DFT-r2SCAN gives the tantalum niobium oxide TaNbO$_5$ (space group P2$_1$/c) an energy above hull of 89 meV/atom, a cohesive energy of 6.99 eV/atom, a density of 4.75 g/cm³ and a formation energy with spin-orbit coupling of -2.900 eV/atom.

r²SCAN+U predicts that the radium manganese oxide RaMn$_2$O$_3$ (space group Immm) has a field gradient Vzz (Ra) of 18.7 ×10²¹ V/m², a field gradient's asymmetry (Ra) of 0.11, a field gradient Vzz (Mn) of 1.01 ×10²¹ V/m², a field gradient's asymmetry (Mn) of 0.03, a quadrupole coupling size (Mn) of 8.03 MHz and a highest NQR line (Mn) of 2.41 MHz.

DFT-r2SCAN gives Ca$_3$MgIn$_2$ intermetallic (space group P4/mmm) a nearest neighbours (Ca–In) of 3.30 Å and a nearest neighbours (Ca–Mg) of 3.43 Å.

DFT-r2SCAN gives Sc$_2$Mo$_3$GeB$_2$ (space group I-42m) a shear modulus of 114 GPa and a Young's modulus of 278 GPa.

DFT-HSE06 predicts that In$_2$AlGaN$_3$Sb (space group Cm) (remark: without LO-TO splitting) has a highest zone-center phonon frequency of 809 cm⁻¹.

r²SCAN+rVV10 gives a random alloy of SnS1.487O0.513 (space group P-3m1) a mixing energy of 47.4 meV/atom, an interaction parameter of 0.373 eV per shared site, a density of 4.46 g/cm³ and a volume above Vegard's law of 7.2 %.

r²SCAN+rVV10 gives the cesium magnesium antimonide CsMg$_4$Sb$_3$ (space group P4/mmm) an electron density of states mass of 0.36 m_e, an effective density of conduction states at 300 K of 5.5e+18 per cm³, a distance to the next conduction band of 0.78 eV, a hole mass of 0.92 m_e, a hole density of states mass of 2.1 m_e and an effective density of valence states at 300 K of 7.9e+19 per cm³.

DFT-r2SCAN predicts that the yttrium platinum gallium germanide YPt$_2$GaGe (space group P4/nmm) has a colour CIELAB (L*) of 80, a colour CIELAB (a*) of 0.00, a colour CIELAB (b*) of 16 and a colour CIELAB (C*) of 16.

r²SCAN with HSE06 band edges gives a missing Ca atom (V$_{Ca}$) in diopside-type CaMgGe$_2$O$_6$ (growth conditions giving the lowest defect formation energy) a formation energy with Fermi level at valence band top (charge +2) of 2.90 eV, a formation energy with Fermi level at valence band top (charge -1) of 5.09 eV and a formation energy with Fermi level at valence band top (charge -2) of 7.20 eV.

DFT-PBEsol predicts that the gold iridium sulfide AuIrS$_2$ (space group R-3m) has an elastic Debye temperature of 248.9 K.

DFT-r2SCAN predicts that a (110)-oriented surface of T-phase Mg$_3$Mn$_2$Al$_{18}$ (outermost layer Mg$_2$MnAl$_4$, subsurface 5 Al and, on the other side, outermost layer 5 Al, subsurface 2 Al) has a mean surface energy of 1.11 J/m² and a mean tensile surface stress averaged over directions of 1.5 N/m.

DFT-r2SCAN predicts that MgP$_2$O$_6$ (space group C2/c) (absolute temperature 300 K) has a frequency below which heat is carried (50%) of 80 cm-1 and a frequency below which heat is carried (90%) of 311 cm-1.

r²SCAN+rVV10 gives VBSe$_3$ (space group R-3) a formation energy of -0.54 eV per atom.

MACE-MPA-0 (machine-learned potential) gives Zn$_2$La$_2$CuAgP$_4$ (space group Cm) a lowest optical phonon at the zone centre (negative if imaginary) of 69.72 cm⁻¹.

DFT-PBEsol predicts that ZrFe4SiGe (space group Cmmm) has an energy of mixing from ZrFe4Si2 and ZrFe4Ge2 in the P42/mnm structure of 1.248 meV/atom, a Poisson's ratio (Hill average) of 0.296, a longitudinal speed of sound in a polycrystal of 6.595 km/s, a transverse speed of sound in a polycrystal of 3.548 km/s and an elastic Debye temperature of 507.0 K.

DFT-PBEsol gives Hf$_2$VPt intermetallic (space group Fm-3m) a density of states within about 0.2 eV of the Fermi level of 0.939 states/eV per atom, a mean Fermi velocity of 2.707 10⁵ m/s, a spin polarisation near the Fermi level of -61.59 %, a largest spin moment on one atom of 1.019 μB, a Drude plasma energy (mean over directions) of 3.950 eV and a resistivity times mean free path, ρλ (mean over directions) of 10.80 10⁻¹⁶ Ω m².